First-principles data

compound, symmetry, theory, result
tetragonal NaLuZn2F8, "I422, no. 97", HSE06, calculated direct band gap 7.30 eV; calculated band-gap energy (incl. SOC) 6.95 eV; calculated minimum direct band gap with spin-orbit coupling 7.28 eV
C13H11CuN3O6, P-1, HSE06, calculated direct band gap 3.66 eV